Computed values

According to DFT (r2SCAN), YVRu2 (P4/mmm, #123) has a closest V–Ru contact distance of 2.60 Å and a closest Y–Ru contact distance of 2.97 Å.